Calculated properties

| crystal | space group | functional | remark | result |
|---|---|---|---|---|
| RbKLi2S2 | P4mm | r2SCAN meta-GGA | - | cell volume (6 atoms) 135.6 Å³ |
| RuCo4Ni2 | I4mm | r2SCAN meta-GGA | doubtful | cell volume 157.0 Å³; number of formula units Z 2 |
| K2CrH2F8 | P21/c, monoclinic | r2SCAN+U | - | cell volume (26 atoms) 352.6 Å³ |
| LaScS2 | R3m | AM05 | - | cell volume (hexagonal axes) 249.9 Å³; number of formula units Z 3 |
| ScTiC2 | R-3m, rhombohedral | r2SCAN meta-GGA | - | cell volume (hexagonal axes) 136.1 Å³; number of atoms in the cell 12; volume per atom 11.34 Å³ |
| GeCu3 | P63/mmc, hexagonal | MACE-MPA-0 (machine-learned potential) | - | cell volume 103.1 Å³; number of formula units Z 2 |
| In3Al2BP6 | P3m1, trigonal | r2SCAN meta-GGA | - | cell volume (Z = 1) 259.3 Å³ |
| antimony(III) oxide fluoride | Pna21, orthorhombic | rVV10 | - | cell volume 204.5 Å³; number of atoms in the cell 12 |